First-principles data

compound; symmetry; case; functional; remark; result
CoOs(NH3)6(SCN)6; P-1; -; HSE06; -; computed smallest direct gap 1.49 eV
Hg₂MgTe₃; Imm2; -; DD-RSH-CAM; -; computed band gap Eg 1.13 eV
AgPt₄La₂P₃; P4̄m2; -; r2SCAN; -; "imaginary part of the dielectric constant due to interband transitions at 3 eV 16; imaginary part of the dielectric constant due to interband transitions at 5 eV 7.7"
ZnCdMgSe₃; P6₃mc; -; SCAN0; -; "computed minimum direct band gap 3.020 eV; median energy of optical transitions 7.559 eV"
LaZnPO; R-3m; -; MACE-MPA-0 (machine-learned potential); -; bulk modulus B 104 GPa
Sr2HfNbO6; Fm-3m; -; r2SCAN; -; "magnitude of the spin contribution to the niobium magnetic moment in the presence of SOC 0.22 Bohr magnetons; total spin magnetic moment with spin-orbit coupling 0.55 μB per formula unit"
a-Sb₄₆Te₅₄; -; -; r2SCAN+rVV10; "a learned potential made the glass; this method failed its lab check; its conductivities tend to be low"; kAF (T = 600 K) 0.162 W/m-K
SiGe (Ge fraction 0.25)/SiGe (Ge fraction 0.90625) on Si₀.₇₅Ge₀.₂₅(001); -; -; HSE06 + spin-orbit coupling; -; "band offset CBM(Si₀.₀₉₃₇₅Ge₀.₉₀₆₂₅) − CBM(Si₀.₇₅Ge₀.₂₅) 0.299 eV; band offset VBM(Si₀.₇₅Ge₀.₂₅) − VBM(Si₀.₀₉₃₇₅Ge₀.₉₀₆₂₅) -0.685 eV; computed band gap of Si₀.₇₅Ge₀.₂₅ 1.02 eV; computed band gap of Si₀.₀₉₃₇₅Ge₀.₉₀₆₂₅ 0.634 eV"
Ca₆N₃HCl₂; P3̄m1; -; r2SCAN; -; "E_above_hull 2 meV/atom; energy of cohesion 4.18 eV per atom; density 2.73 g/cm³"
W(110) deposited on α-cristobalite-type SiO₂(001); -; -; r2SCAN+rVV10; this method failed a lab check: a work of adhesion's change between two substrates; Young's contact angle 111 °
Ca3IrO6; P21/c; at 600 K; r2SCAN; -; "frequency below which phonons contribute 50% of κL 57 cm^-1; frequency below which phonons contribute 90% of κL 234 cm^-1"
half-Heusler ZrNiSn; F-43m; -; r2SCAN; signs depend on the cell's orientation; linear electro-optic coefficient r41 1.46 pm/V
ScZn₃N₃; Pnma; -; r2SCAN; -; cell volume per atom 11.7 Å^3/atom
orthorhombic Mn₂Ca₃O₇; Cmc2₁; -; r2SCAN+rVV10; not the ground state; largest local spin magnetic moment μ_spin 2.572 Bohr magnetons
C15 NdMg₂(100)/cubic AlP(100) interface; -; -; r2SCAN+rVV10; -; "minimum interfacial distance 2.53 Å; interfacial dipole energy -2.23 eV"
Al₃Rh₂Ti; P4/mmm; +0.75% equibiaxial strain in (001); HSE06; -; lowest optical-branch frequency at the BZ center (negative for an imaginary mode) 115.6 cm^-1
V₂HfF₈; C2/m; -; r2SCAN+U; -; "first-neighbor distance r(Hf–F) 1.99 Å; first-neighbor distance r(V–F) 2.07 Å"
largely disordered AlTl on amorphous HfO2 with 4.5 O/nm² between them; -; -; r2SCAN with HSE06 band edges; "a learned potential made the glass; doubtful"; p-type SBH 4.253 eV
GaLa₂N₃; C2/c; -; r2SCAN+rVV10; -; magnetic moment per atom 0.00 μ_B/atom
Pa₂LiNa₃Se₆; C2/m; -; r2SCAN+rVV10; -; magnetic moment per atom 0.00 μ_B/atom
ZnHgS₂; P4̄m2; sulfur vacancy; DD-RSH-CAM; further charges may be stable; "(+2/0) defect level above the top of the valence band 1.03 eV; (+2/0) defect level below the bottom of the conduction band 0.89 eV"
K2Pb2TeSe2; C2/m; -; r2SCAN+rVV10; -; "E_above_hull 127 meV/atom; energy of cohesion 3.08 eV per atom; density 4.91 g/cm³; spin-orbit-corrected formation energy per atom -0.755 eV per atom"
Mn₂Rb₃I₂Br₅; I4/mmm; -; r2SCAN+U+rVV10; -; "AFM–PM transition temperature TN 46 K; T_ord (mean field) 94 K; Curie–Weiss θ -130 K; bandwidth of spin-wave excitations 9.5 meV; maximum magnon velocity v_max 5.1 km/s"
CeCuGe; P63/mmc; -1.6% biaxial strain in the (0001) plane; r2SCAN; -; lowest optical-branch frequency at the BZ center (negative for an imaginary mode) 66.84 cm^-1
h-BN; P63/mmc; Be on B's site; HSE06; further charges may be stable; "E_ZPL (electron capture, initial charge 0) 4.67 eV; relaxation energy E_rel (electron capture, initial charge 0) 0.31 eV; ⟨ħω⟩ (e⁻ capture, initial q = 0) 165 meV; lower-bound Huang-Rhys factor for capture of an electron by the defect with charge 0 1.9; classical barrier for electron capture by multiphonon emission at a center of charge 0 15.15 eV; peak photon energy emitted if electron capture by the 0 charge state is radiative 4.36 eV"
Ti₄OTe₉I₄; C2/c; -; r2SCAN+rVV10; -; "E_above_hull 0.0 meV/atom; energy of cohesion 3.71 eV per atom; density 5.49 g/cm³; spin-orbit-corrected formation energy per atom -0.879 eV per atom"
PaRbS₃; Pm3̄m; protactinium vacancy; r2SCAN+rVV10 with HSE06 band edges; -; "(+1/0) defect level above the top of the valence band 0.48 eV; (+1/0) defect level below the bottom of the conduction band 1.64 eV; (0/-1) defect level above the top of the valence band 0.72 eV; (0/-1) defect level below the bottom of the conduction band 1.40 eV; (-1/-5) defect level above the top of the valence band 0.99 eV; (-1/-5) defect level below the bottom of the conduction band 1.14 eV"
SrSnO₃/SrZrO₃ on SrZrO₃(001); -; -; a dielectric-dependent hybrid + spin-orbit coupling; -; "band offset VBM(SrSnO₃) − VBM(SrZrO₃) -0.0692 eV; computed band gap of SrSnO₃ 4.02 eV; computed band gap of SrZrO₃ 5.93 eV"
Cu₃Rh₂La; P6/mmm; -; r2SCAN; -; "zz component of the La electric-field-gradient tensor in its principal axis system 2.06 ×10²¹ V/m²; EFG asymmetry parameter η at the La site 0.00; absolute value of the nuclear quadrupole coupling constant of lanthanum 10.3 MHz; highest-frequency La NQR line 2.20 MHz; zz component of the Rh electric-field-gradient tensor in its principal axis system -8.17 ×10²¹ V/m²; EFG asymmetry parameter η at the Rh site 0.00"
CuThPO; P4/nmm; -; r2SCAN + spin-orbit coupling; The undoped crystal's own electrons and holes change the coefficient by 10 μV/K or more up to 10²⁰ per cm³ at 300 K, up to 10²⁰ at 600 K and up to 10²⁰ at 900 K, and the second set's often at heavier doping and lower temperature too. Those values, of which some even have their sign reversed, hang on the overlap, and on giving electrons and holes the same relaxation time. r2SCAN can close a real gap; "ratio of electrical conductivity to relaxation time at 300 K without doping 8.0 ×10¹⁸ per Ω m s; ratio of electrical conductivity to relaxation time at 600 K without doping 11 ×10¹⁸ per Ω m s; ratio of electrical conductivity to relaxation time at 900 K without doping 14 ×10¹⁸ per Ω m s"
MoTa₂Ti; P4/mmm; -; r2SCAN; -; "logarithmic volume derivative of the magnetic moment 9.02; incompressibility K 177 GPa"
La₄PNSe₂; P2/m; -; r2SCAN+rVV10; -; "La 5d PDOS per atom integrated over occupied states 1.8; occupied La 5d band center relative to the Fermi level -2.77 eV; La 4f PDOS per atom integrated over occupied states 0.2; occupied La 4f band center relative to the Fermi level -2.38 eV; P 3p PDOS per atom integrated over occupied states 3.7; occupied P 3p band center relative to the Fermi level -2.57 eV"